We ran r2SCAN meta-GGA on monoclinic double perovskite HoSr₂SbO₆ and found that its constant-volume heat capacity at 50 K is 41 J/(mol K), its constant-volume heat capacity at 100 K is 100 J/(mol K), its constant-volume heat capacity at 200 K is 168 J/(mol K), its constant-volume heat capacity at 298 K is 202 J/(mol K), its constant-volume heat capacity at 600 K is 235 J/(mol K) and its constant-volume heat capacity at 1000 K is 244 J/(mol K).